First-principles data

formula, space group, theory, result
NbRu8, "I4/mmm, tetragonal", GFN1-xTB (tight binding), cell volume V (18 atoms) 257.7 Å³; volume per atom 14.32 Å³
TlInP2Se6, P-1, revTPSS, conventional cell volume (Z = 2) 554.0 Å³; volume per atom 27.70 Å³
Hf3TiRh2, P4mm, r2SCAN, unit cell volume 106.5 Å³; number of formula units Z 1
Sr4Li4Cu3AgO8, "Pm, monoclinic", PBEsol, unit cell volume (Z = 1) 278.9 Å³; volume per atom 13.94 Å³
K2CdCl2Br2, "I4/mmm, tetragonal", PET-OMat-S (machine-learned potential), volume of the conventional unit cell 465.5 Å³; number of atoms in the cell 14
Pt2AlSi, P21/m, MACE-MPA-0 (machine-learned potential), volume of the unit cell 124.5 Å³; number of formula units Z 2
CoRuAl2, "P4/mmm, tetragonal", PBEsol, unit cell volume 49.16 Å³; number of atoms in the cell 4; volume per atom 12.29 Å³
Mg3Hg3Se4Te2, "P3m1, trigonal", r2SCAN, unit-cell volume 361.7 Å³; number of atoms in the cell 12
ThC, "Cmcm, orthorhombic", r2SCAN, conventional cell volume (8 atoms) 156.8 Å³; volume per atom 19.60 Å³
Hg3Zn3S2Se4, "P3m1, trigonal", HSE06, cell volume V (Z = 1) 301.3 Å³
Ni, -, PBEsol, unit cell volume (4 atoms) 41.49 Å³
AuBi3, P4/mmm, PET-OMat-S (machine-learned potential), unit cell volume (4 atoms) 133.3 Å³
Ti6BGaSi, "P-6, hexagonal", PET-OMAD-S (machine-learned potential), volume of the unit cell (9 atoms) 131.2 Å³
Ag2ZrCl6, "P4_2/mnm, tetragonal", r2SCAN+rVV10, unit cell volume (18 atoms) 451.3 Å³; volume per atom 25.07 Å³
Ca2HgZnSe4, "R3m, rhombohedral", PET-MAD-S 1.6 (machine-learned potential), "volume of the unit cell (hexagonal axes, 24 atoms) 733.4 Å³; volume per atom 30.56 Å³"
La3Cu2Ga2, "C2/m, monoclinic", HSE06, unit-cell volume 355.0 Å³; number of atoms in the cell 14
AlB2, "P6/mmm, hexagonal", CHGNet 0.3.0 (machine-learned potential), cell volume V 25.57 Å³; number of formula units Z 1; volume per atom 8.522 Å³
RbPbVO4, "P2_1/m, monoclinic", r2SCAN, volume of the conventional unit cell 290.9 Å³; number of atoms in the cell 14
AgMg2GaTe4, I-42m, HSEsol, conventional cell volume 501.8 Å³; number of atoms in the cell 16; volume per atom 31.36 Å³
ScAlO3, "R32, rhombohedral", PBEsol, "conventional cell volume (hexagonal axes, 30 atoms) 301.4 Å³"
LuC2, "C2/m, monoclinic", SG4, unit cell volume (Z = 4) 143.5 Å³
YMnGe, "Pnma, orthorhombic", PBE, unit cell volume (12 atoms) 232.7 Å³
Tb6FeBi2, "P-62m, hexagonal", r2SCAN, unit cell volume 255.3 Å³; number of atoms in the cell 9
CaPt2Si, "P6_222, hexagonal", r2SCAN, unit cell volume (12 atoms) 231.5 Å³
PbTiTeO6, "P312, trigonal", r2SCAN, conventional cell volume (9 atoms) 126.7 Å³
Ta3Ru3Ga2, "R3m, rhombohedral", r2SCAN, "unit cell volume (hexagonal axes, Z = 3) 365.8 Å³"
LiCuO, "I4/mmm, tetragonal", SevenNet-l3i5 (machine-learned potential), conventional cell volume (24 atoms) 280.4 Å³
Zn2SiO4, "R-3, rhombohedral", B3LYP, unit cell volume (hexagonal axes) 1612 Å³; number of atoms in the cell 126
Mn6GaAgN2, Fm-3m, LDA, cell volume (40 atoms) 409.9 Å³; volume per atom 10.25 Å³
Sr8Y, "I4/mmm, tetragonal", r2SCAN, volume of the conventional unit cell (Z = 2) 952.4 Å³
Hf4Pd15In, "P4/mmm, tetragonal", r2SCAN, unit cell volume 316.2 Å³; number of formula units Z 1
La2Th, "R3m, rhombohedral", r2SCAN, conventional cell volume (hexagonal axes) 317.7 Å³; number of formula units Z 3; volume per atom 35.30 Å³